Simulation summary

At the r2SCAN+rVV10 level, non-crystalline Hf₀.₈₅Al₀.₁₅O₁.₃₅₃N₀.₃₈₂ (remark: a learned potential made the glass) shows a site-averaged Al Born charge of 2.98 e, a site-averaged Hf Born charge of 4.87 e, a site-averaged N Born charge of -3.07 e and a site-averaged O Born charge of -2.52 e. At the r2SCAN+rVV10 level, non-crystalline Ge₄₂S₅₈ (at.%) (remark: a learned potential made the glass) shows a site-averaged Ge Born charge of 2.32 e and a site-averaged S Born charge of -1.68 e.